[GGA-PBEsol] Eu2Cl3F (space group Pn-3m) (remark: another spin order may be lower): net magnetic moment = 14.00 μB/formula unit
[r2SCAN+U+rVV10] lithium nickel chloride (LiNiCl4) (space group P-1): net magnetic moment = 0.00 μB/formula unit
[vdW-DF-cx] Co-Pd compound Co7Pd (space group P-6m2): net magnetic moment = 11.71 μB/formula unit
[r2SCAN+rVV10] thallium chromium tin selenide (Tl2Cr2SnSe6) (space group C2/m): net magnetic moment = 0.00 μB/formula unit
[r²SCAN] LiSi2N3 (space group Cmc2_1): net magnetic moment = 0.00 μB/formula unit
[r²SCAN] Li3Ag5Si4P8 (space group I-4c2): net magnetic moment = 0.00 μB/formula unit
[TM] NpCl3 (neptunium trichloride) (space group P6_3/m) (remark: other calculations of this phase find no net moment): net magnetic moment = 4.0 μB/formula unit
[r²SCAN] hafnium titanium nitride (Hf2Ti2N3) (space group R3m) (remark: another spin order may be lower): net magnetic moment = 0.80 μB/formula unit
[r2SCAN+rVV10] Pb3InS3I (space group P3m1): net magnetic moment = 0.00 μB/formula unit
[r2SCAN+rVV10] barium lanthanum gallium silicide (BaLa2Ga2Si3) (space group R-3m): net magnetic moment = 0.00 μB/formula unit
[r²SCAN] YbRbP4O12 (space group P2_1/c): net magnetic moment = 1.00 μB/formula unit
[r2SCAN+rVV10] rubidium silver hafnium telluride (RbAgHfTe3) (space group Cmcm): net magnetic moment = 0.00 μB/formula unit
[r²SCAN] La-Al compound La5Al8 (space group R3m): net magnetic moment = 0.00 μB/formula unit
[GGA-PBE] iron vanadium molybdenum oxide (FeVMoO7) (space group Cc): net magnetic moment = 0.00 μB/formula unit
[GGA-PBE] K2TiTe3 (space group Cmc21): net magnetic moment = 0.00 μB/formula unit
[r²SCAN] Mn2CuAl3 (space group P4/mmm): net magnetic moment = 0.00 μB/formula unit
[r²SCAN] thallium lanthanum oxide (TlLa3O6) (space group R-3): net magnetic moment = 0.00 μB/formula unit
[r2SCAN+U] barium manganese oxide (Ba2MnO3) (space group C2/c): net magnetic moment = 0.00 μB/formula unit
[GGA-PBEsol] Mn-Co-Al compound Mn2CoAl3 (space group P4/mmm) (remark: other calculations of this phase find no net moment): net magnetic moment = 4.51 μB/formula unit
[HSE] Ni-Au-Ag compound Ni3Au3Ag2 (space group Fmm2) (remark: doubtful: the cell isn't fully relaxed; another spin order may be lower): net magnetic moment = 1.97 μB/formula unit
[GGA-PBE] GdRhF6 (space group R-3): net magnetic moment = 7.00 μB/formula unit
[HSE] V-Ni compound VNi2 (space group Cmcm) (remark: other calculations of this phase find no net moment): net magnetic moment = 1.33 μB/formula unit
[GGA-PBEsol] Mg4Cu8Ge4Te15Cl (space group Cm): net magnetic moment = 0.00 μB/formula unit
[MS-PBEl] copper magnesium oxide (CuMg3O4) (space group R-3m) (remark: another spin order may be lower): net magnetic moment = 1.00 μB/formula unit
[WC] Mn-Re-Ir compound MnReIr8 (space group P4/m) (remark: another spin order may be lower): net magnetic moment = 2.64 μB/formula unit
[r²SCAN] calcium cobalt silicide (CaCo3Si2) (space group P6/mmm): net magnetic moment = 0.00 μB/formula unit
[r²SCAN] AcSiH (space group Cmcm): net magnetic moment = 0.00 μB/formula unit
[r2SCAN+rVV10] Mg6GeO8 (space group Fm-3m): net magnetic moment = 0.00 μB/formula unit
[r²SCAN] Co-Mn-Al compound Co2MnAl (space group Fm-3m): net magnetic moment = 4.14 μB/formula unit
[r2SCAN+rVV10] K-Sr-Bi compound KSrBi (space group P4/nmm): net magnetic moment = 0.00 μB/formula unit
[r²SCAN] copper manganese oxide (Cu2Mn3O8) (space group C2/m): net magnetic moment = 0.00 μB/formula unit
[HSE] C15 V2Hf (space group Fd-3m) (remark: in its own antiferromagnetic order): net magnetic moment = 0.00 μB/formula unit